DFT results

With r²SCAN, we obtain for NbPd2Au6 [C2/m] a unscreened plasma energy of free electrons of 3.63 eV, a least unscreened plasma energy over polarisations of 3.19 eV, a sunlight absorbed by an opaque piece of 39 %, a daylight through a 10 nm film of 11 %, a width of hyperbolic range of 0.00 eV and a mean interband ε2 from 800 to 2500 nm of 36.